Calculated properties

| Formula | Symmetry | Theory | Result |
|---|---|---|---|
| monoclinic GeO8P2Pb | #15 | r2SCAN | dE_g/dP 79.7 meV/GPa; computed slope of Eg versus the natural logarithm of volume -5.54 eV; computed volume deformation potential of the minimum direct band gap -5.54 eV; bulk modulus −V(∂P/∂V) 69.5 GPa |
| Ni2GeF8 | C2/m | r2SCAN+U | dE_g/dP 15.3 meV/GPa; computed slope of Eg versus the natural logarithm of volume -1.33 eV; computed volume deformation potential of the minimum direct band gap -1.36 eV; normalized volume derivative of the magnetic moment, (V/M)(dM/dV) 0.02; bulk modulus −V(∂P/∂V) 86.7 GPa |
| triclinic AuF5Zn | #2 | r2SCAN | dE_g/dP -6.0 meV/GPa; computed slope of Eg versus the natural logarithm of volume 0.19 eV; computed volume deformation potential of the minimum direct band gap 1.64 eV; bulk modulus −V(∂P/∂V) 31.9 GPa |
| orthorhombic AsBiCa3 | #59 | r2SCAN+rVV10 | dE_g/dP -29.3 meV/GPa; computed slope of Eg versus the natural logarithm of volume 1.19 eV; computed volume deformation potential of the minimum direct band gap 1.19 eV; bulk modulus −V(∂P/∂V) 40.7 GPa |